r2SCAN shifted to the HSE06 gap gives CuAuGa2O4 (space group P-6m2) a calculated excess of the optical onset over the energy gap of 1.95 eV, an energy at which direct absorption first reaches 10 per micrometre of 3.50 eV, an absorption coefficient at 589 nm from direct transitions of 0.00 per μm and a limiting efficiency of a 0.5-micrometre-thick solar cell based on the direct absorption spectrum of 0.7 %.
r2SCAN gives beta1-K2ThF6 a Th NQCC (absolute value) of 522 MHz and a highest Th NQR frequency of 156 MHz.
r2SCAN with HSE06 band edges gives germanium at the phosphorus position in Ca5Al2P6 (space group Pbam) (4h site at (0.01, 0.41, 0.5)) a photoluminescence linewidth at 300 K for recombination of a valence-band hole with the defect in charge state -1 of 0.27 eV.
PBEsol gives ordered Ga0.8Al0.2P0.2Sb0.8 (space group R3m) a volume per atom of 27 Å^3/atom.
r2SCAN+D4 predicts that a (0 1 0)-oriented surface of germanium monotelluride (space group Cmc21) has a surface energy σ of 0.3 J/m².
r2SCAN predicts that MgAgGa (space group P-62m) has an ε′(633 nm) of -7.3 and an imaginary part of the dielectric constant at a wavelength of 633 nm of 27.
LDA predicts that HfZr2WN4 (space group P2/m) has an average DOS within approximately ±0.2 eV of the Fermi level of 0.334 states/eV per atom.
r2SCAN gives AuTiS2 (space group R-3m) a S NQCC (absolute value) of 11.4 MHz and a highest S NQR frequency of 5.69 MHz.
r2SCAN predicts that Cu(O2)F (space group Pmn21) has an energy above the ground-state hull of 138 meV atom⁻¹, an E_coh of 3.37 eV/atom and a density of 4.62 g/cc.
r2SCAN+U gives EuGe2VO7 (space group C2) a magnetic moment of 0.7 μ_B/atom.
r2SCAN gives Y2RhPtSi4 (space group Amm2) a volume per atom of 18 Å^3/atom.
r2SCAN gives Ni3V2S8 (space group Pbam) an elastic tensor component C11 of 52.5 GPa, an elastic tensor component C12 of 17.6 GPa, an elastic tensor component C13 of 14.6 GPa, an elastic tensor component C22 of 76.2 GPa, an elastic tensor component C23 of 17.3 GPa and an elastic tensor component C33 of 179 GPa.
HSE06 gives a (1 1 0)-oriented surface of K3O(NO2) (space group I4cm) (K termination above K2O2, from the bulk band edges) a surface electron affinity (EA) of 1.7 eV.
r2SCAN gives VPt2Be (space group P4/mmm) a bulk modulus of 223 GPa.
r2SCAN gives Ba4Bi3F17 (space group P1) a Bader partial charge averaged over Ba sites of 1.74 e, a Bader partial charge averaged over Bi sites of 2.28 e and a Bader partial charge averaged over F sites of -0.81 e.
r2SCAN+rVV10 with HSE06 band edges gives the Pd(001)/quartz-type SiO2(0001) interface an n-type Schottky barrier height of 2.75 eV. As measured, Pd on SiO2 (amorphous) has a Schottky barrier for electrons of 4.2 eV (film).